DFT results

We ran MACE-MPA-0 (machine-learned potential) on PdPt<sub>2</sub>Ni<sub>9</sub> (P4/mmm, tetragonal) and found that its conventional cell volume (12 atoms) is 146.2 Å³ and its volume per atom is 12.18 Å³.